Calculated properties

When orthorhombic Na$_{2}$TlCl$_{3}$ in Pmc2$_{1}$, no. 26 is calculated with r²SCAN+rVV10, the unit cell volume (12 atoms) is 299.5 Å³ and the volume per atom is 24.96 Å³.
When monoclinic Gd$_{2}$OsO$_{7}$ in Cc, no. 9 is calculated with r2SCAN, the unit cell volume is 658.4 Å³, the number of atoms in the cell is 40 and the volume per atom is 16.46 Å³.
When cubic TaSi$_{3}$Ge$_{4}$ in P$\bar{4}$3m, no. 215 is calculated with BEEF-vdW, the unit cell volume (Z = 1) is 187.9 Å³ and the volume per atom is 23.48 Å³.
When Co2AlGa in Fm-3m is calculated with r2SCAN, the unit cell volume is 181.8 Å³ and the number of formula units Z is 4.
When rhombohedral CaAuH$_{3}$ in R3m, no. 160 is calculated with r2SCAN, the unit cell volume (hexagonal axes) is 190.5 Å³ and the number of atoms in the cell is 15.
We ran r²SCAN+rVV10 on monoclinic BaSe$_{3}$ in Pc, no. 7 and found that its unit cell volume (Z = 2) is 252.7 Å³.
We ran PBE on cubic SrMgAgN in F$\bar{4}$3m, no. 216 and found that its unit cell volume (Z = 4) is 314.6 Å³.
We ran LDA on ferrite (Fe) and found that its unit cell volume is 20.90 Å³ and its number of atoms in the cell is 2.
We ran PBE+U on monoclinic EuNiAl$_{4}$ in P2$_{1}$/m, no. 11 and found that its unit cell volume (12 atoms) is 218.3 Å³.
When Cr5B3 in I4/mcm is calculated with PBEsol, the unit cell volume is 285.6 Å³ and the number of atoms in the cell is 32.
We ran r2SCAN on trigonal Mg$_{2}$Ta$_{2}$Mo$_{3}$Si$_{2}$N$_{10}$ in P3m1, no. 156 and found that its unit cell volume (19 atoms) is 195.7 Å³ and its volume per atom is 10.30 Å³.
When rhombohedral Au$_{3}$TaSeTe$_{3}$ in R3m, no. 160 is calculated with MACE-MPA-0 (machine-learned potential), the unit cell volume (hexagonal axes) is 726.5 Å³ and the number of atoms in the cell is 24.